Simulation summary

According to PET-MAD-S 1.6 (machine-learned potential), VNb2CN2 (I4/mmm) has a single-crystal elastic constant C44 of 74.37 GPa, a Poisson's ratio (Hill) of 0.314, a longitudinal acoustic velocity (polycrystalline average) of 7.361 km s⁻¹, a transverse sound velocity v$_t$ of the polycrystalline aggregate of 3.835 km s⁻¹ and a θ$_D$^el of 584.2 K.

According to PET-MAD-S 1.6 (machine-learned potential), CsHgLiTe$_2$ (I-4m2) has a single-crystal elastic constant C44 of 11.31 GPa, a Poisson's ratio (Hill) of 0.240, a longitudinal acoustic velocity (polycrystalline average) of 2.474 km s⁻¹, a transverse sound velocity v$_t$ of the polycrystalline aggregate of 1.446 km s⁻¹ and a θ$_D$^el of 147.1 K.

At the DFT (PBEsol) level, Hg$_5$S$_2$Te$_4$Zn (P3m1) shows a single-crystal elastic constant C44 of 12.88 GPa, a Poisson's ratio (Hill) of 0.357, a longitudinal acoustic velocity (polycrystalline average) of 2.982 km s⁻¹, a transverse sound velocity v$_t$ of the polycrystalline aggregate of 1.407 km s⁻¹ and a θ$_D$^el of 151.2 K.

According to MACE-MPA-0 (machine-learned potential), BaCa$_2$O$_2$S$_2$Sr (P3m1) has a single-crystal elastic constant C44 of 21.68 GPa, a Poisson's ratio (Hill) of 0.315, a longitudinal acoustic velocity (polycrystalline average) of 4.639 km s⁻¹, a transverse sound velocity v$_t$ of the polycrystalline aggregate of 2.413 km s⁻¹ and a θ$_D$^el of 274.3 K.